{"formula": "CdMg7", "sg": "P-6m2, hexagonal", "xc": "DFT-PBEsol", "cell volume V [Å³]": 175.2, "number of formula units Z": 1}
{"formula": "Ba2PdV2O8", "sg": "C2/m, monoclinic", "xc": "DFT-r2SCAN", "cell volume V (26 atoms) [Å³]": 455.8, "volume per atom [Å³]": 17.53}
{"formula": "TaNbN", "sg": "P4/nmm", "xc": "r²SCAN-L", "cell volume V (Z = 2) [Å³]": 79.22}
{"formula": "Ir2Si3Te", "sg": "P21, monoclinic", "xc": "HSEsol", "cell volume V [Å³]": 199.2, "number of formula units Z": 2, "volume per atom [Å³]": 16.60}
{"formula": "MnCo2Al", "sg": "P4/mmm, tetragonal", "xc": "DFT-PBEsol", "cell volume V [Å³]": 178.3, "number of atoms in the cell": 16}
{"formula": "Zr3GaCN", "sg": "P-3m1", "xc": "DFT-r2SCAN", "cell volume V [Å³]": 182.8, "number of formula units Z": 2}
{"formula": "Ba2Be2ZrO6", "sg": "C2/m, monoclinic", "xc": "DFT-r2SCAN", "cell volume V (22 atoms) [Å³]": 296.6}
{"formula": "BaCr2As2", "sg": "I4/mmm, tetragonal", "xc": "RPBE", "cell volume V [Å³]": 228.8, "number of formula units Z": 2}
{"formula": "Ba2ScNaO4", "sg": "P4/mmm, tetragonal", "xc": "MACE-MPA-0 (machine-learned potential)", "cell volume V (8 atoms) [Å³]": 153.4}
{"formula": "Sr2CaSe3", "sg": "Cmcm, orthorhombic", "xc": "MACE-MPA-0 (machine-learned potential)", "cell volume V [Å³]": 718.6, "number of formula units Z": 4}
{"formula": "cubic HgTe", "sg": "F-43m, cubic", "xc": "PBEsol+D3(BJ)", "cell volume V (8 atoms) [Å³]": 265.8}
{"formula": "SrCuBiS3", "sg": "P21/m, monoclinic", "xc": "MACE-MPA-0+D3(BJ) (machine-learned potential)", "cell volume V [Å³]": 279.0, "number of atoms in the cell": 12, "volume per atom [Å³]": 23.25}
{"formula": "Pr2Zr2O5S2", "sg": "I4/mmm, tetragonal", "xc": "MACE-MPA-0 (machine-learned potential)", "cell volume V (Z = 2) [Å³]": 399.4, "volume per atom [Å³]": 18.15}
{"formula": "SrPt4P6", "sg": "C2/c, monoclinic", "xc": "DFT-PBEsol", "cell volume V [Å³]": 751.2, "number of atoms in the cell": 44, "volume per atom [Å³]": 17.07}
{"formula": "IrCo3Si4", "sg": "R3", "xc": "DFT-PBE", "cell volume V (hexagonal axes) [Å³]": 279.1, "number of formula units Z": 3}
{"formula": "Zr5TaRu8Ga2", "sg": "P2/m", "xc": "DFT-HSE06", "cell volume V (16 atoms) [Å³]": 255.8}
{"formula": "MgCu2SiTe4", "sg": "I-42m, tetragonal", "xc": "OFR2", "cell volume V (16 atoms) [Å³]": 433.9, "volume per atom [Å³]": 27.12}
{"formula": "KNi3Sn5", "sg": "P6/mmm, hexagonal", "xc": "DFT-r2SCAN", "cell volume V [Å³]": 216.7, "number of atoms in the cell": 9}
{"formula": "Mg2Pt3Si2", "sg": "R3m", "xc": "DFT-r2SCAN", "cell volume V (hexagonal axes) [Å³]": 329.3, "number of atoms in the cell": 21, "volume per atom [Å³]": 15.68}
{"formula": "KTlBaZn2Si2Te8", "sg": "P222", "xc": "DFT-HSE06", "cell volume V [Å³]": 500.9, "number of atoms in the cell": 15}
{"formula": "OsFeSb3As", "sg": "Pm, monoclinic", "xc": "DFT-PBE", "cell volume V [Å³]": 122.0, "number of atoms in the cell": 6}
{"formula": "Co3CuSb12", "sg": "R-3, rhombohedral", "xc": "DFT-r2SCAN", "cell volume V (hexagonal axes) [Å³]": 1150, "number of atoms in the cell": 48}
{"formula": "cubic ZrN", "xc": "DFT (LDA)", "cell volume V [Å³]": 92.99, "number of formula units Z": 4, "volume per atom [Å³]": 11.62}
{"formula": "Cu2AsO5", "sg": "Cmcm, orthorhombic", "xc": "DFT-r2SCAN", "cell volume V (Z = 4) [Å³]": 342.4}